Computed values

compound & space group & case & method & phonon thermal conductivity along the c axis at 300 K from r2SCAN Boltzmann transport calculations [W/m·K] \\
\hline
Si$_{2}$TeS & P1 & temperature: 300 & r²SCAN+rVV10 & 1.90 \\
AlHgCuTe$_{3}$ & P222$_{1}$ & temperature: 300 & r²SCAN & 0.86 \\
TiGe$_{7}$O$_{16}$ & Cmmm & temperature: 300 & r²SCAN & 30.19 \\